DFT-PBEsol gives cubic TaNi2Al (space group Fm-3m) a unit cell volume of 207.5 Å³ and a number of atoms in the cell of 16.